According to r2SCAN+rVV10, by a search for non-collinear orders, MnS2 [R-3m] has a total magnetization from a noncollinear calculation of 0.00 μB per formula unit.